## AlSi$_{2}$P in R3m, no. 160
HSE06 with spin-orbit coupling where it matters, at 300 K results
HSE06 hole DOS mass: 0.79 m_0